ScAu on GaSb(001) by r2SCAN → interface energy 0.22 J m⁻²
RhSi/Si(110), with Ti segregated at the interface by r2SCAN → interface energy 0.82 J m⁻²
Ti3SiC2/AlGaAs2(001) by r2SCAN → interface energy -0.612 J m⁻²
La3Sn7/AlSb(001) by r2SCAN → interface energy -0.19 J m⁻²
Cu/CdSe(000-1) by r2SCAN → interface energy 0.97 J m⁻²
TiNi2Ga/AlGaN2(000-1) by r2SCAN → interface energy 0.46 J m⁻²
Bi/CdSe(10-10) by r2SCAN → interface energy 0.549 J m⁻²
Sr5Si3/Si(110), with N segregated at the interface by r2SCAN → interface energy 0.00 J m⁻²
Au2Pb on SiGe(001) by r2SCAN → interface energy 0.45 J m⁻²
Ni2P/β-Ga2O3(100) by r2SCAN → interface energy 1.35 J m⁻²
LaSi2 on BP(110) by r2SCAN → interface energy 0.98 J m⁻²
Cr3Si/Si(110), with Al segregated at the interface by r2SCAN → interface energy 1.48 J m⁻²
Gd3Si5/Si(100), with Be segregated at the interface by r2SCAN → interface energy 1.06 J m⁻²
Pd2Si on AlSb(001) by r2SCAN → interface energy 0.44 J m⁻²
PtSi/Si(111), with F segregated at the interface by r2SCAN → interface energy -0.13 J m⁻²
NiB/ZnO(0001) by r2SCAN → interface energy 1.22 J m⁻²